wurtzite GaN [P63mc], As on N's site next to Sc on Ga's site; r2SCAN; ε(+2/+1) − Ev: -0.30 eV; ε(+1/0) − Ev: 0.12 eV
trigonal F9K3PdZn2 [P-3m1]; r2SCAN shifted to the HSE06 gap; RI at 589 nm (polarization ⊥ c): 1.57; refractive index nc at 589 nm: 1.55
cubic rubidium telluride, n-type conduction; r2SCAN + SOC; maximum power factor divided by relaxation time at 300 K: 2.3 ×10¹⁰ W/(m K² s); maximum power factor divided by relaxation time at 600 K: 6.4 ×10¹⁰ W/(m K² s); maximum power factor divided by relaxation time at 900 K: 12 ×10¹⁰ W/(m K² s)
Ca5P3 [I4/mcm]; r2SCAN+rVV10; Bader partial charge averaged over Ca sites: 1.34 e; Bader partial charge averaged over P sites: -2.09 e